DFT results

1. YMo2N3 (Cmcm, No. 63): r²SCAN total spin moment per formula unit 0.00 μB
2. ReRuB4 (Pmma): r²SCAN total spin moment per formula unit 0.00 μB
3. AlB2-type CrB2 (P6/mmm): WC (remark: other calculations of this phase find no net moment) total spin moment per formula unit 1.17 μB
4. GaGe2P (R3m, No. 160): HSE06 total spin moment per formula unit 0.00 μB
5. (S4)(S6)(As4O6)2 (Cm, No. 8): HSE06+D3 total spin moment per formula unit 0.00 μB
6. HfCr4Al3 (P4/mmm): LDA (remark: another spin order may be lower) total spin moment per formula unit 9.45 μB
7. AlHf2O3 (P-1): r²SCAN total spin moment per formula unit 0.00 μB
8. Sr2NiF6 (P-3m1, No. 164): mBJ (remark: another spin order may be lower) total spin moment per formula unit 2.00 μB